C1 In2 O1 [R-3m] by hybrid DFT (HSE06) => lowest zone-center optical phonon frequency (negative if imaginary) 51.83 cm⁻¹
Ba1 Cd1 Cl2 O2 Pb1 [Cm], on the lattice of SrPbCdO2Cl2 by DFT (PBEsol) => lowest zone-center optical phonon frequency (negative if imaginary) 59.45 cm⁻¹, mean high-frequency relative permittivity 4.525, n$_{∞}$ (orientational average) 2.127
Na2 Nb1 S4 V1 [P-6m2] by DFT (r2SCAN) => lowest zone-center optical phonon frequency (negative if imaginary) 60.90 cm⁻¹
Au1 I2 Rb3 [Immm] by HSE03 => lowest zone-center optical phonon frequency (negative if imaginary) 32.21 cm⁻¹
Pd1 Pt5 [Cmmm] by DFT (PBEsol) => lowest zone-center optical phonon frequency (negative if imaginary) 106.2 cm⁻¹
Bi3SbO2S4 [Cm] by MACE-MPA-0+D3(BJ) (machine-learned potential) => lowest zone-center optical phonon frequency (negative if imaginary) 43.49 cm⁻¹
Ga1 In5 Sb6 [C222] by DFT (PBEsol) => lowest zone-center optical phonon frequency (negative if imaginary) 37.01 cm⁻¹, orientation-averaged phonon thermal conductivity at 300 K 8.921 W/m-K, orientation-averaged phonon thermal conductivity at 300 K for isotopically pure material 8.954 W/m-K
Al1 Co3 V2 [P4/mmm] by DFT (r2SCAN) => lowest zone-center optical phonon frequency (negative if imaginary) 146.2 cm⁻¹